Simulation summary

AgAuScY (P4mm)
functional: r2SCAN
volume of the unit cell (4 atoms): 85.86 Å³
volume per atom: 21.47 Å³